crystal	space group	method	rms Fermi velocity [10⁵ m/s]	Drude plasma frequency for E ∥ a [eV]	ω$_{p}$,b [eV]	plasma frequency along the c axis [eV]
Y$_{3}$Cu$_{4}$Si$_{4}$	Immm	r2SCAN meta-GGA	5.72	3.89	2.92	2.43
YAl	Cmcm	r2SCAN meta-GGA	4.75	4.73	2.92	3.73